Simulation summary

compound & symmetry & theory & volume of the unit cell [Å³] & number of atoms in the cell \\
\hline
gallium(III) arsenide & P63/mmc & rVV10 & 112.0 & 4 \\
La2NiAlO6 & C2/m & r²SCAN+U & 224.4 & 20 \\